Simulation summary

When Ga3AgY2 in P6_3/mmc is calculated with DFT-r2SCAN, the electronic density of states at the Fermi level N(E_F) is 0.42 per eV per atom.
When PuCoF6 in R-3 is calculated with r2SCAN+U shifted to the HSE06 gap, the calculated energy difference ΔE (absorption onset minus band gap) is 0.00 eV, the direct absorption onset at α = 10 μm⁻¹ is 3.08 eV, the α at 589 nm (direct transitions only) is 0.00 per μm and the photovoltaic efficiency limit of a 0.5 μm film from direct optical transitions is 8.5 %.
We ran HSE06+D3 on EuCdGeS4 in Ama2 and found that its mean atomic volume is 23.1 Å³ per atom.
When W2La5O12 in C2/m is calculated with r2SCAN+U with independent particles and r2SCAN+U's gap, at long wavelengths, the independent-particle birefringence Δn in the long-wavelength limit is 0.388 and the long-wavelength refractive index (IPA) is 2.28.
When pyrochlore lutetium titanate (uniaxial strain ∥ [001]: +1%) is calculated with mBEEF, the calculated VBM–CBM gap is 3.14 eV.
We ran DFT-r2SCAN on Ag2RhLa in I4/mmm and found that its R(450 nm) is 50 %, its R(550 nm) is 50 %, its R(633 nm) is 46 % and its R(650 nm) is 46 %.
When a neutral N vacancy (site 4 of 7) in InGa3Al3N7 in R3m (42-atom cell, from the pure elements) is calculated with SOGGA (remark: doubtful: it includes the strain energy of another functional's geometry), the E_form is 4.75 eV.
We ran DFT-r2SCAN on magnesium metaphosphate in C2/c and found that its high-frequency dielectric constant ε_∞ is 2.47, its ionic dielectric constant is 2.92, its optical refractive index is 1.57, its birefringence is 0.038, its normal-incidence reflectance below the band gap is 0.049 and its α_el is 8.31 Å³ per formula unit. Experimentally, MgP2O6 (amorphous) has a refractive index of 1.4974 (at 546.06 nm, melt-quenched glass).
When ReBaO3(210) in Pm-3m is calculated with DFT-r2SCAN, the surface energy is 1.44 J/m2.
When amorphous zirconium aluminum hafnium oxide (Zr0.6Al0.28Hf0.12O1.86) is calculated with r2SCAN with HSE06's shift (remark: a learned potential made the glass), the calculated Tauc band gap is 5.269 eV and the refractive index at 633 nm is 2.086.
When Pd2TeSeO6 in Cm (uniaxial strain ∥ [010]: +2%) is calculated with rVV10 (remark: doubtful), the CBM effective mass is 1.52 m_e.
When SnGaIn2 in Fm-3m is calculated with DFT-r2SCAN, the imaginary part of the dielectric constant due to interband transitions at 3 eV is 4.4 and the imaginary part of the dielectric constant due to interband transitions at 5 eV is 0.95.